compound  symmetry  functional  abs. cross section per particle volume (small sphere in water, 400–700 nm) [μm²/μm³]  abs. cross section per particle volume (small sphere in water, 700–1350 nm) [μm²/μm³]
Ti4Ir5Zn  #123  r2SCAN  9.2  4.1
Ca2Cu3In  #69  r2SCAN  29  6.8
MnCo4In  #216  r2SCAN  18  4.5
YPd2Ga5  #71  r2SCAN  13  4.5
SrAu5Sb2  #71  r2SCAN  18  6.3
La8Au2Ga  #12  r2SCAN  17  3.8
Mg2Pt3Ge2  #160  r2SCAN  20  4.7
CaMgRh4  #216  r2SCAN  15  2.4